Computed values

formula, space group, method, mean distance from Se to its nearest neighbour [Å]
BaSrTiSe4, "P21/m, #11", DFT-HSE06, 2.365
Ba2CaB2Se6, "C2/m, #12", DFT-HSE06, 1.944